First-principles data

With r²SCAN+rVV10, we obtain for AgPt2Se3 (P-3m1) a cell volume of 244.1 Å³ and a number of formula units Z of 2. Calculations on Mg5CdS2Se4 (P1) with PET-MAD-S 1.6 (machine-learned potential) yield a cell volume of 305.7 Å³, a number of formula units Z of 1 and a volume per atom of 25.48 Å³. Calculations on Pb4S3Se (Cmmm) with DFT-LDA yield a cell volume of 401.7 Å³ and a number of atoms in the cell of 16. With r2SCAN meta-GGA, we obtain for Y2ReRu3 (P6_3/mmc) a cell volume of 214.0 Å³ and a number of atoms in the cell of 12. Calculations on SrZrB2S6 (R-3) with r2SCAN meta-GGA yield a cell volume (hexagonal axes) of 680.4 Å³ and a number of atoms in the cell of 30. With MACE-MPA-0 (machine-learned potential), we obtain for Ni4MnCu3 (I4/mmm) a cell volume (16 atoms) of 187.3 Å³. With r2SCAN meta-GGA, we obtain for TaAsO4 (P21/c) a cell volume of 322.3 Å³ and a number of atoms in the cell of 24. Calculations on Fe4Co3Pt (Cmmm) with DFT (PBE) yield a cell volume (Z = 2) of 194.5 Å³. With r2SCAN meta-GGA, we obtain for CuVS2 (P6_3/mmc) a cell volume (Z = 2) of 131.4 Å³. With r2SCAN meta-GGA, we obtain for Pb2GaNbO6 (R3) a cell volume (hexagonal axes) of 380.4 Å³ and a number of formula units Z of 3. Calculations on trigonal tellurium (P3_121) with DFT (PBE) yield a cell volume (3 atoms) of 104.4 Å³. With PET-OMAD-S (machine-learned potential), we obtain for SrCaAuAg (Amm2) a cell volume (Z = 2) of 216.7 Å³ and a volume per atom of 27.09 Å³. Calculations on IrPtCu2Al4 (P3m1) with PET-OMat-S (machine-learned potential) yield a cell volume of 119.0 Å³ and a number of atoms in the cell of 8. With r2SCAN meta-GGA, we obtain for Nb5N2 (P-1) a cell volume of 899.0 Å³ and a number of formula units Z of 9. Calculations on V4Cr (R-3m) with r2SCAN meta-GGA yield a cell volume (hexagonal axes, Z = 3) of 192.4 Å³. With DFT (PBEsol), we obtain for Ge2SiC2 (R3m) a cell volume (hexagonal axes) of 391.6 Å³, a number of formula units Z of 6 and a volume per atom of 13.05 Å³.